tetragonal ScTa2Fe3 (space group P4/mmm) / PET-OMat-S (machine-learned potential) / unit-cell volume: 87.65 Å³ / number of atoms in the cell: 6